Task: estimate the optB88-vdW result for 1T-titanium ditelluride.
Answer: cell volume V (Z = 1) 82.47 Å³

Task: estimate the GFN1-xTB (tight binding) result for Ga₂PAs in No. 160.
Answer: cell volume V (hexagonal axes) 556.8 Å³ and number of formula units Z 6